[r2SCAN+rVV10] La2GeAt2 (P-3m1): m* of holes parallel to the (001) plane = 0.82 m_e, hole effective mass along the c axis = 10 m_e